{"compound": "Mg3Ni20P6", "space_group": "Fm-3m, cubic", "method": "r²SCAN", "mean Mg on-site force constant [N/m]": 85, "mean Ni on-site force constant [N/m]": 153, "mean P on-site force constant [N/m]": 278}
{"compound": "C6H7NO3", "space_group": "P21/m", "method": "r2SCAN+rVV10", "ΔE(VB1–VB2) [eV]": 0.60}
{"compound": "LaTi2Ir2", "space_group": "Fmmm, orthorhombic", "method": "HSE", "average volume per atom [Å³/atom]": 19.9}
{"compound": "Ca2Cu5Zn5", "space_group": "Pmmm", "method": "r²SCAN", "average atomic basin volume of calcium from Bader analysis [Å3]": 13.6, "average atomic basin volume of copper from Bader analysis [Å3]": 15.8, "average atomic basin volume of zinc from Bader analysis [Å3]": 16.7}
{"compound": "Pd7InAs2", "space_group": "I4/mmm, tetragonal", "method": "r²SCAN", "compression modulus [GPa]": 154}
{"compound": "Sn2VO3(BO3)", "space_group": "P2_1, monoclinic", "method": "r2SCAN+rVV10", "crystal density [g/cm3]": 5.10, "decomposition energy ΔE_d (compound minus competing phases) [meV per atom]": 77, "atomization energy per atom [eV/atom]": 5.67}
{"compound": "SrRu0.5V0.5O3", "space_group": "Pm-3m, cubic", "system": "disordered solid solution", "method": "r2SCAN+U", "mean magnitude of m_s(Ru) inside atomic spheres [μ_B]": 1.06, "mean magnitude of m_s(V) inside atomic spheres [μ_B]": 0.73, "mean magnitude of m_s(O) inside atomic spheres [μ_B]": 0.09}
{"compound": "PbHg2TeO6", "space_group": "R-3", "method": "r2SCAN shifted to the HSE06 gap", "theoretical absorption onset energy minus bandgap [eV]": 0.59, "absorption threshold for vertical transitions at α = 10 μm⁻¹ [eV]": 2.98, "direct absorption coefficient at 589 nm [per μm]": 0.00, "theoretical maximum power conversion efficiency of a 0.5 μm thick solar cell from direct absorption [%]": 5.0}
{"compound": "Ba2MgIrO6", "space_group": "Fm-3m", "system": "at 300 K", "method": "r²SCAN", "frequency at 50% cumulative lattice thermal conductivity [1/cm]": 71, "frequency at 90% cumulative lattice thermal conductivity [1/cm]": 163}
{"compound": "NbV5Sb2", "space_group": "P-4m2, tetragonal", "method": "r²SCAN", "optical absorption per unit volume of a small spherical particle in water between 400 and 700 nm [μm²/μm³]": 11, "optical absorption per unit volume of a small spherical particle in water between 700 and 1350 nm [μm²/μm³]": 3.2}
{"compound": "Mg2HgZnSe4", "space_group": "I-42m, tetragonal", "method": "r2SCAN+rVV10", "Mg-site V_zz [×10²¹ V/m²]": 0.083, "asymmetry parameter of the electric field gradient at Mg": 0.00, "size of the Mg NMR quadrupolar coupling C_Q [MHz]": 0.398, "highest zero-field quadrupole resonance frequency of the Mg nuclei [MHz]": 0.119, "Zn-site V_zz [×10²¹ V/m²]": -0.63, "asymmetry parameter of the electric field gradient at Zn": 0.00}
{"compound": "Pb15NiS32", "space_group": "P1, triclinic", "system": "ISPIN = 1", "method": "HSE", "theoretical band gap [eV]": 1.01}
{"compound": "BaSrGe2O6", "space_group": "Fm-3m", "method": "r²SCAN", "theoretical band gap [eV]": 0.38}
{"compound": "CoF3", "space_group": "P4/mbm, tetragonal", "method": "r2SCAN+U", "Néel transition temperature [K]": 578, "mean-field transition temperature T_MF [K]": 826, "θ_CW [K]": -909, "magnon bandwidth [meV]": 108, "spin-wave velocity along the fastest direction [km s⁻¹]": 36, "expt.": "CoF3 (perovskite): Néel temperature 460 K"}
{"compound": "Y6AgIn", "space_group": "I4/mmm, tetragonal", "method": "r²SCAN", "indium 5p occupation number per atom": 2.7, "centroid of the occupied In 5p PDOS (E_F = 0) [eV]": -1.63}
{"compound": "CdSnGeAsP", "space_group": "P1, triclinic", "system": "free carriers (electrons)", "method": "r2SCAN + SOC", "remark": "The undoped crystal's own electrons and holes change the coefficient by 10 μV/K or more up to 10²⁰ per cm³ at 300 K, up to 10²⁰ at 600 K and up to 10²⁰ at 900 K, and the second set's often at heavier doping and lower temperature too. Those values hang on the overlap, and on giving electrons and holes the same relaxation time. r2SCAN can close a real gap. HSE06 gives these bands a gap of 0.04 eV", "(PF/τ)_max (600 K, abs(S) ≥ 100 μV/K) [×10¹⁰ W/(m K² s)]": 20, "(PF/τ)_max (900 K, abs(S) ≥ 100 μV/K) [×10¹⁰ W/(m K² s)]": 44}
{"compound": "TlInAt2", "space_group": "R-3m, rhombohedral", "method": "r2SCAN+rVV10", "electron effective mass for density of states calculations [mₑ]": 0.55, "effective density of states for electrons at T = 300 K [per cm³]": 1e+19, "spacing of the two lowest CBs [eV]": 1.44, "effective mass of holes [mₑ]": 0.28, "hole density-of-states effective mass [mₑ]": 0.61, "effective density of states for holes at T = 300 K [per cm³]": 1.2e+19}
{"compound": "MgGaAlO4", "space_group": "P4122", "method": "r²SCAN", "electron Fröhlich parameter α_e": 1.42, "electron polaron binding energy [meV]": 132, "polaron mass for electrons [mₑ]": 0.47, "Fröhlich α (holes)": 3.81, "E_bind of the hole polaron [meV]": 369, "hole polaron effective mass [mₑ]": 8.0}
{"compound": "hexagonal BN(0001)/1L SnS2 junction", "method": "r2SCAN+rVV10", "remark": "an idealized interface; this method failed its lab check", "inverse interface capacitance 1/C_i (ions relaxed) [m²/F]": 7.7, "relaxed-ion EOT penalty [angstrom]": 2.7}
{"compound": "La2MnRh2", "space_group": "Immm, orthorhombic", "method": "r²SCAN", "orbital-resolved DOS at E_F for La 5d (eV⁻¹ per La atom)": 0.87, "orbital-resolved DOS at E_F for La 4f (eV⁻¹ per La atom)": 0.078, "orbital-resolved DOS at E_F for Mn 3d (eV⁻¹ per Mn atom)": 0.43, "orbital-resolved DOS at E_F for Rh 4d (eV⁻¹ per Rh atom)": 0.26}
{"compound": "BaCo4Sn12", "space_group": "Im-3", "method": "r²SCAN", "formation energy from the elements [eV/atom]": 0.02}
{"compound": "KGaGeO4", "space_group": "C2", "method": "vdW-DF2", "remark": "doubtful: it includes the strain energy of another functional's geometry", "relative energy vs. the I-4 ordering with 100% heteroatomic pairs [meV per atom]": 24.37}
{"compound": "CuHg8Zn3Se12", "space_group": "P1, triclinic", "method": "r2SCAN+rVV10", "average volume per atom [Å³/atom]": 26.2}
{"compound": "shcherbinaite (V2O5)", "system": "temperature: 300", "method": "r2SCAN+U+rVV10", "largest principal value of the r2SCAN+U+vdW lattice thermal conductivity tensor at 300 K [W m⁻¹ K⁻¹]": 10.9, "average κ_L at 300 K without isotope scattering (r2SCAN+U, phonon BTE) [W m⁻¹ K⁻¹]": 7.05, "four-phonon scattering fraction for heat-carrying modes at 300 K from the Boltzmann transport equation with r2SCAN+U [%]": 12.0, "Λ_50 (r2SCAN+U phonon BTE, 300 K) [nm]": 15.6, "a-axis lattice thermal conductivity κ_lat at 300 K (r2SCAN+U, phonon BTE) [W m⁻¹ K⁻¹]": 6.49, "lattice thermal conductivity along the b axis at 300 K (BTE, r2SCAN+U) [W m⁻¹ K⁻¹]": 10.89, "expt.": "thermal conductivity 4.4 W/(m K) (298 K)"}